{"compound": "tetragonal NiZnGa", "space_group": "No. 131", "method": "r²SCAN", "volume of the unit cell (6 atoms) [Å³]": 88.44}
{"compound": "In6PAs5", "space_group": "Cm", "method": "GGA-PBEsol", "volume of the conventional unit cell [Å³]": 666.5, "number of atoms in the cell": 24}
{"compound": "SOD-MgO", "method": "PBE+D3(BJ)", "cell volume V (12 atoms) [Å³]": 174.3}
{"compound": "tetragonal BaSrZr2O6", "space_group": "No. 121", "method": "r²SCAN", "unit-cell volume [Å³]": 287.8, "number of formula units Z": 2}
{"compound": "inverse spinel NiCo2O4", "space_group": "No. 74", "method": "r2SCAN+U", "cell volume V (Z = 4) [Å³]": 270.2, "volume per atom [Å³]": 9.650}
{"compound": "monoclinic Au2GeO3", "space_group": "No. 9", "method": "GGA-PBEsol", "unit cell volume (24 atoms) [Å³]": 360.0, "volume per atom [Å³]": 15.00}
{"compound": "CsKZn2SbP", "space_group": "C2/m", "method": "PET-MAD-S 1.6 (machine-learned potential)", "cell volume V [Å³]": 712.1, "number of formula units Z": 4, "volume per atom [Å³]": 29.67}
{"compound": "rhombohedral AgBiPI", "space_group": "No. 160", "method": "LDA", "unit cell volume (hexagonal axes) [Å³]": 304.6, "number of atoms in the cell": 12, "volume per atom [Å³]": 25.38}
{"compound": "ZrNbN2", "space_group": "R-3m", "method": "PET-MAD-S 1.6 (machine-learned potential)", "conventional cell volume (hexagonal axes) [Å³]": 137.8, "number of atoms in the cell": 12, "volume per atom [Å³]": 11.48}
{"compound": "tetragonal AgZnAsO4", "space_group": "No. 82", "method": "r²SCAN", "unit cell volume [Å³]": 204.8, "number of formula units Z": 2, "volume per atom [Å³]": 14.63}
{"compound": "SrNiP", "space_group": "P63/mmc", "method": "r²SCAN", "unit cell volume [Å³]": 119.0, "number of atoms in the cell": 6}
{"compound": "CuInTe2", "space_group": "I-42d", "method": "HSE", "unit cell volume [Å³]": 489.0, "number of formula units Z": 4, "volume per atom [Å³]": 30.56}
{"compound": "MgCN2", "space_group": "I-42d", "method": "optB86b-vdW", "unit-cell volume [Å³]": 439.5, "number of formula units Z": 8}
{"compound": "tetragonal RbNa2SbO4", "space_group": "No. 121", "method": "GGA-PBEsol", "cell volume (Z = 2) [Å³]": 272.7}
{"compound": "MgScCu", "space_group": "I4mm", "method": "LDA", "cell volume V [Å³]": 106.0, "number of atoms in the cell": 6}
{"compound": "Sc2PtB3C3Bi", "space_group": "R3", "method": "r²SCAN", "conventional cell volume (hexagonal axes, Z = 3) [Å³]": 425.4}